Calculated properties

Within r²SCAN+U, Ca3 Mn2 O8 Sr1 (P4mm, #99) (remark: has imaginary modes) is found to have a softest phonon mode frequency (negative if unstable) of -136 cm⁻¹, a largest phonon frequency in the Brillouin zone of 864 cm⁻¹ and a highest zone-center longitudinal optical phonon frequency of 787 cm⁻¹. Within PET-OMat-S (machine-learned potential), Cs1 Hg1 Rb1 Te1 (F-43m, #216) is found to have a frequency of the lowest Γ-point optical mode (negative values denote imaginary frequencies) of 29.83 cm⁻¹. EuMgF4 (Cmcm) was studied in r²SCAN, where its compression modulus equals 56 GPa. a Cd2 Cu1 Ga1 Se4(110) slab (I-42m, #121) (Cd2Se2-terminated, with CuGaSe2 beneath, from the bulk band edges) was studied in r²SCAN+rVV10, where its conduction band minimum below the vacuum level equals 4.78 eV. Within r²SCAN+rVV10, a trigonal La2O3 (0001)/rhombohedral MgCN2 (01-12) junction is found to have an ideal work of separation of 0.87 J/m², a shortest interatomic distance across the interface of 2.08 angstrom and an interfacial dipole shift of -0.65 eV. Within PBEsol on HSE06 bands, n-type conduction in As3 Ga4 P1 (P-43m, #215) is found to have a maximum phonon energy of 43 meV. Within r²SCAN with HSE06 band edges, a N_O center in rhodium sesquioxide(II) (Wyckoff 8d, x = 0.15, y = 0.11, z = 0.39, optimal growth conditions for forming this defect) is found to have an E_form at the VBM (q = -1) of 3.05 eV. Within r²SCAN+rVV10, gadolinium orthoferrite (GdFeO3) is found to have a single-crystal elastic constant C33 of 299 GPa, a single-crystal elastic constant C44 of 92.0 GPa and a single-crystal elastic constant C66 of 116 GPa. Bi2 Ti3 Zr2 (C2/m, #12) was studied in r²SCAN, where its electronic density of states at the Fermi level N(EF) equals 0.45 per eV per atom. Within r²SCAN, Pd2 Pt1 Zn1 (P4/mmm, #123) is found to have a palladium 4d density of states at the Fermi energy per eV per palladium atom of 0.37, a platinum 5d density of states at the Fermi energy per eV per platinum atom of 0.88 and a zinc 3d density of states at the Fermi energy per eV per zinc atom of 0.007. Within r²SCAN with HSE06 band edges, Ni3Sn4/CdS (0001) (remark: this method failed its lab check) is found to have a Schottky barrier height for electrons of 0.48 eV and a Schottky barrier height for holes of 1.68 eV. Within r²SCAN + spin-orbit coupling, Zr2FeRh (P4/mmm) is found to have a Fe orbital moment for magnetization along the c axis of 0.028 μ_B, a Rh orbital moment for magnetization along the c axis of -0.002 μ_B and an orbital moment of Rh for a-axis magnetisation of 0.007 μ_B. Within r²SCAN, Ag1 Ni1 Pt2 Ti8 (P2/m, #10) is found to have a density of states within about 0.4 eV of the Fermi energy of 1.174 states/eV per atom. Within r²SCAN+U+rVV10, Cr1 Cs2 I6 Li1 (P-3m1, #164) is found to have an EFG Vzz (I) of 37.8 ×10²¹ V/m², an iodine electric field gradient (EFG) asymmetry parameter of 0.18, a magnitude of the I quadrupole coupling constant of 629 MHz and a highest I NQR frequency of 188 MHz. a B2 HoRh (111)/monoclinic MoO2 (010) junction was studied in r²SCAN+rVV10, where its ideal work of separation equals 2.45 J/m², its shortest interatomic distance across the interface equals 2.07 angstrom and its work function difference (HoRh minus MoO2) equals -2.08 eV. Cd1 Se1 Te4 Zn4 (Imm2, #44) was studied in r²SCAN, where its hole conductivity effective mass (directional harmonic mean) equals 0.254 m_e, its Voigt–Reuss–Hill shear modulus equals 23.04 GPa, its modulus of elasticity (Hill average) equals 59.94 GPa, its Voigt-Reuss-Hill Poisson ratio ν_VRH equals 0.301 and its longitudinal sound speed in the polycrystalline material equals 3.799 km/s.